First-principles data

orthorhombic Ba$_3$Pt intermetallic (space group #63) by r2SCAN+rVV10 → mean imaginary part of the interband dielectric function from 800 to 2500 nm 28